DFT results

Crystal; Symmetry; System; Theory; Remark; Result
Na2PbUS4; No. 10; -; r2SCAN shifted to the HSE06 gap; -; "RI (long-wavelength limit) 2.34; electronic dielectric constant 5.47; refractive index at 589 nm 2.47; long-wavelength Δn 0.210; double refraction for 589 nm light 0.290; optical absorption edge at 1 μm⁻¹ (direct transitions only) 2.56 eV"
HfMn4In; F-43m; neutral In-on-Hf antisite, 24-atom cell; DFT-PBEsol; doubtful; M_tot per cell 12.79 μB
TiGeO4; No. 65; chlorine incorporated on the oxygen sublattice, site 4h at 0.2 0 0.5, in the growth that favours it most; r2SCAN with HSE06 band edges; further charges may be stable; formation energy (charge 0, Fermi level at VBM) 3.17 eV
Zr2OSe3; No. 11; -; r2SCAN+rVV10; -; volume 20 Å^3/atom